First-principles data

We ran HSE on SnMgAg2Se4 (space group I-4, #82) and found that its calculated band gap is 1.31 eV.
When Mg3UN4 (space group I4/mmm) is calculated with HSE, the calculated band gap is 2.67 eV.
When Au5Ag5Pt2 (space group Pmmm, #47) is calculated with MACE-MPA-0 (machine-learned potential), the volume per atom is 17.5 Å3/atom.
We ran r2SCAN with spin–orbit coupling on n-type carriers in Y2GeNbN5 (space group Cmc21, #36) (remark: The undoped crystal's own electrons and holes change the coefficient by 10 μV/K or more up to 10¹⁸ per cm³ at 600 K and up to 10¹⁹ at 900 K, and the second set's often at heavier doping and lower temperature too. Those values hang on the gap, and on giving electrons and holes the same relaxation time. r2SCAN usually makes a gap too narrow. HSE06 gives these bands a gap of 1.09 eV) and found that its thermopower S with 1e+18 carriers/cm³ at 600 K is -504 μV/K, its thermopower S with 1e+19 carriers/cm³ at 600 K is -329 μV/K, its thermopower S with 1e+20 carriers/cm³ at 600 K is -153 μV/K and its thermopower S with 1e+21 carriers/cm³ at 600 K is -39 μV/K.
When V5Se2S6 (space group C2/m, #12) is calculated with r²SCAN, the V 3d electron count per atom (filled states) is 3.7, the occupied V 3d band center relative to the valence band maximum is -2.30 eV, the Se 4p electron count per atom (filled states) is 4.6, the occupied Se 4p band center relative to the valence band maximum is -3.00 eV, the S 3p electron count per atom (filled states) is 4.6 and the occupied S 3p band center relative to the valence band maximum is -3.68 eV.
When a H interstitial defect in Ba2GeTe2Se2 (space group P21/m, #11) (in the growth that favours it most) is calculated with r2SCAN+rVV10 with HSE06 band edges (remark: further charges may be stable), the defect formation energy E^f for a mid-gap Fermi level is 1.61 eV.
We ran r2SCAN+rVV10 on ZnF6 (space group P-1, #2) and found that its C44 is 3.9 GPa, its C55 is 8.9 GPa, its C66 is 7.3 GPa, its C14 is 0.3 GPa, its C15 is 2.3 GPa and its C16 is 1.2 GPa.
We ran r2SCAN+SOC on CrBaS2 (space group P4/nmm, #129) (+3% biaxial strain in the (001) plane) and found that its electronic density of states near the Fermi level (within about 0.2 eV) is 0.162 states/eV per atom, its maximum site-projected spin moment is 3.657 μ_B and its largest magnitude of the atomic orbital moment μL is 0.021 μ_B.